DFT results

CuAl (space group P4/mmm) by r2SCAN meta-GGA => intraband plasma frequency 7.41 eV, RMS Fermi velocity 9.96 ×10⁵ m/s, figure of merit ρ$_{0λ}$ 9.72 ×10⁻¹⁶ Ω m², plasma frequency along the direction where it is lowest 6.98 eV, largest principal value of ω$_{p}$ 8.20 eV, resistivity scaling figure of merit ρλ for the best axis 8.13 ×10⁻¹⁶ Ω m²
Ti$_{7}$NiC$_{5}$ (space group Cmcm) by r2SCAN meta-GGA => intraband plasma frequency 2.64 eV, RMS Fermi velocity 3.29 ×10⁵ m/s, figure of merit ρ$_{0λ}$ 24.9 ×10⁻¹⁶ Ω m², plasma frequency along the direction where it is lowest 1.23 eV, largest principal value of ω$_{p}$ 3.82 eV, resistivity scaling figure of merit ρλ for the best axis 12.3 ×10⁻¹⁶ Ω m²
La$_{4}$Ag$_{3}$Ga (space group P4/mmm) by r2SCAN meta-GGA => intraband plasma frequency 3.41 eV, RMS Fermi velocity 4.25 ×10⁵ m/s, figure of merit ρ$_{0λ}$ 19.8 ×10⁻¹⁶ Ω m², plasma frequency along the direction where it is lowest 2.48 eV, largest principal value of ω$_{p}$ 3.80 eV, resistivity scaling figure of merit ρλ for the best axis 16.5 ×10⁻¹⁶ Ω m²
MgNi6Zn5 (space group Immm) by r2SCAN meta-GGA => intraband plasma frequency 5.74 eV, RMS Fermi velocity 7.42 ×10⁵ m/s, figure of merit ρ$_{0λ}$ 11.5 ×10⁻¹⁶ Ω m², plasma frequency along the direction where it is lowest 4.80 eV, largest principal value of ω$_{p}$ 7.25 eV, resistivity scaling figure of merit ρλ for the best axis 7.25 ×10⁻¹⁶ Ω m²
MoNi$_{5}$Pt$_{6}$ (space group Cmmm) by r2SCAN meta-GGA => intraband plasma frequency 3.93 eV, RMS Fermi velocity 2.88 ×10⁵ m/s, figure of merit ρ$_{0λ}$ 11.0 ×10⁻¹⁶ Ω m², plasma frequency along the direction where it is lowest 3.71 eV, largest principal value of ω$_{p}$ 4.06 eV, resistivity scaling figure of merit ρλ for the best axis 10.2 ×10⁻¹⁶ Ω m²
Fe$_{3}$Pt$_{7}$ (space group C2/m) by r2SCAN meta-GGA => intraband plasma frequency 3.64 eV, RMS Fermi velocity 3.69 ×10⁵ m/s, figure of merit ρ$_{0λ}$ 17.5 ×10⁻¹⁶ Ω m², plasma frequency along the direction where it is lowest 3.36 eV, largest principal value of ω$_{p}$ 4.05 eV, resistivity scaling figure of merit ρλ for the best axis 15.6 ×10⁻¹⁶ Ω m²
Ba$_{2}$AgGa (space group P2$_{1}$/m) by r2SCAN meta-GGA => intraband plasma frequency 1.22 eV, RMS Fermi velocity 2.58 ×10⁵ m/s, figure of merit ρ$_{0λ}$ 95.8 ×10⁻¹⁶ Ω m², plasma frequency along the direction where it is lowest 0.76 eV, largest principal value of ω$_{p}$ 1.68 eV, resistivity scaling figure of merit ρλ for the best axis 55.9 ×10⁻¹⁶ Ω m²
MgPd$_{5}$Al$_{2}$ (space group Pbam) by r2SCAN meta-GGA => intraband plasma frequency 3.76 eV, RMS Fermi velocity 6.12 ×10⁵ m/s, figure of merit ρ$_{0λ}$ 22.9 ×10⁻¹⁶ Ω m², plasma frequency along the direction where it is lowest 3.29 eV, largest principal value of ω$_{p}$ 4.41 eV, resistivity scaling figure of merit ρλ for the best axis 18.3 ×10⁻¹⁶ Ω m²